Simulation summary

Task: estimate the r²SCAN+rVV10 result for La3NBr6 (space group Pbca).
Answer: average Bader charge of La 1.97 e, average Bader charge of N -1.67 e and average Bader charge of Br -0.71 e

Task: estimate the r²SCAN+U result for iron pyroborate(10-1) (space group P-1, no. 2) (O-terminated, with Fe, B and 2 O beneath, from the bulk band edges).
Answer: surface ionization potential 5.01 eV

Task: estimate the DFT (r2SCAN) result for Ta6CoAl2 (space group P-62m, no. 189).
Answer: DOS(EF) 0.48 per eV per atom

Q: What does DFT (r2SCAN) give for PrOs2Si2 (space group I4/mmm)?
A: The a-axis resistivity at 300 K is 21 μΩ cm and the c-axis resistivity at 300 K is 10 μΩ cm.

Task: estimate the DFT (r2SCAN) result for ZnSiAsP (space group Cc).
Answer: density 4.12 g/cc and formation energy ΔEcp relative to the most competing phases 4 meV atom⁻¹

Q: What does r²SCAN with spin–orbit coupling give for electrons in ZnSiP (space group C2/m) (remark: The undoped crystal's own electrons and holes change the coefficient by 10 μV/K or more up to 10¹⁹ per cm³ at 300 K, up to 10¹⁹ at 600 K and up to 10²⁰ at 900 K, and the second set's often at heavier doping and lower temperature too. Those values hang on the overlap, and on giving electrons and holes the same relaxation time. r2SCAN can close a real gap. HSE06 gives these bands a gap of 0.37 eV)?
A: The thermopower at 900 K for a doping level of 1e+18 cm⁻³ is -42 uV/K, the thermopower at 900 K for a doping level of 1e+19 cm⁻³ is -61 uV/K, the thermopower at 900 K for a doping level of 1e+20 cm⁻³ is -157 uV/K and the thermopower at 900 K for a doping level of 1e+21 cm⁻³ is -110 uV/K.

Q: What does DFT (r2SCAN) give for Sc4Fe2In5 (space group P2/m, no. 10)?
A: The shortest Fe–Fe bond length is 2.31 Å, the shortest Sc–Fe distance is 2.71 Å, the shortest Fe–In distance is 2.86 Å and the shortest In–In bond length is 3.00 Å.

Q: What does hybrid DFT (HSE06) give for S vacancy in Y4Si2O7S3 (space group I41/amd) (site 4a at 0 0.75 0.12) (remark: further charges may be stable)?
A: The (2+/1+) defect level above the top of the valence band is 2.98 eV, the (2+/1+) defect level below the bottom of the conduction band is 0.55 eV, the (1+/0) defect level above the top of the valence band is 3.40 eV and the donor ionization energy (1+/0) is 0.13 eV.